According to PBEsol, AlNbPt2 in P4/mmm has a cell volume V (Z = 1) of 60.01 Å³.

At the r²SCAN level, calcium thulium nickel germanide (CaTmNiGe3) in Cmmm shows a unit cell volume of 475.4 Å³ and a number of formula units Z of 4.

According to SevenNet-0 (machine-learned potential), hafnium titanium antimonide (HfTi2Sb) in Cmcm has a conventional cell volume (16 atoms) of 316.0 Å³.

At the PBEsol level, intermetallic MgPdGa in P-62m shows a unit cell volume of 143.9 Å³, a number of atoms in the cell of 9 and a volume per atom of 15.99 Å³.